We ran r2SCAN+rVV10 on RbTlSiSe3 (space group C2/m) and found that its number of electrons in occupied 4p states per Rb atom is 6.0, its centroid of the occupied Rb 4p PDOS (E_VBM = 0) is -10.47 eV, its number of electrons in occupied 6s states per Tl atom is 1.9, its centroid of the occupied Tl 6s PDOS (E_VBM = 0) is -4.04 eV, its number of electrons in occupied 6p states per Tl atom is 1.0 and its number of electrons in occupied 3p states per Si atom is 2.3.

We ran DFT-HSE06 on barium palladium platinum oxide (Ba2PdPtO6) (space group P-3m1) and found that its ε∞ is 4.80, its refr. index is 2.19, its Δn is 0.615, its reflectance in the transparent region below the gap is 0.139 and its electronic polarizability is 20.1 Å³ per formula unit.